compound & symmetry & method & result \\
\hline
K2TlMoF6 & P21/c & r2SCAN+U & Mo-projected spin moment magnitude from a calculation with spin-orbit coupling 1.75 μ_B; total spin mag. moment incl. SO coupling 3.00 μB per formula unit \\
K3Pa2PuSe6 & C2/m, monoclinic & r2SCAN+rVV10 & Pa-projected spin moment magnitude from a calculation with spin-orbit coupling 1.12 μ_B; Pu-projected spin moment magnitude from a calculation with spin-orbit coupling 4.94 μ_B \\